Be2 Hg1 Se2 Te2 Zn1 (No. 8)
functional: MACE-MPA-0+D3(BJ) (machine-learned potential)
unit cell volume: 756.5 Å³
number of atoms in the cell: 32

Sr8Pt3Au5As8 (Amm2)
functional: MACE-MPA-0 (machine-learned potential)
conventional cell volume (Z = 2): 1190 Å³

Pb2NbSe2 (R3m)
functional: r2SCAN+rVV10
unit cell volume (hexagonal axes, 15 atoms): 380.7 Å³

Hg1 Se2 Sn2 Te1 (No. 156)
functional: BEEF-vdW
unit cell volume (Z = 1): 176.4 Å³

Nb1 O4 V1 (No. 22)
functional: SevenNet-l3i5 (machine-learned potential)
unit cell volume (24 atoms): 309.7 Å³

In1 N1 Ti2 (No. 194)
functional: SevenNet-0 (machine-learned potential)
unit-cell volume: 116.6 Å³
number of atoms in the cell: 8

Bi1 Cl6 Y1 (No. 123)
functional: r²SCAN
cell volume (Z = 1): 303.3 Å³
volume per atom: 37.91 Å³

AlLaAg2 (R-3m)
functional: PET-OMAD-S (machine-learned potential)
cell volume V (hexagonal axes): 266.4 Å³
number of formula units Z: 3

La2 O6 S1 (No. 15)
functional: PET-OMAD-S (machine-learned potential)
unit cell volume: 519.1 Å³
number of formula units Z: 4

Co1 Nb1 Pt1 Ru1 (No. 47)
functional: r²SCAN
volume of the unit cell: 56.92 Å³
number of atoms in the cell: 4

Bi1 Cl6 Tl1 (No. 166)
functional: BEEF-vdW
volume of the conventional unit cell (hexagonal axes): 879.9 Å³
number of formula units Z: 3

La1 Zn3 (No. 63)
functional: GGA-PBE
unit cell volume: 329.1 Å³
number of formula units Z: 4

Ca1 Hf1 Lu2 O6 (No. 146)
functional: HSE
unit cell volume (hexagonal axes, 30 atoms): 405.0 Å³
volume per atom: 13.50 Å³

N1 Ta1 W1 (No. 129)
functional: PET-OMat-S (machine-learned potential)
unit cell volume (Z = 2): 75.96 Å³

Pd2 Si2 Zr1 (No. 139)
functional: DFT-LDA
unit cell volume (10 atoms): 152.3 Å³
volume per atom: 15.23 Å³

C4H8O5S (No. 8)
functional: r2SCAN+D4
cell volume V (Z = 2): 343.1 Å³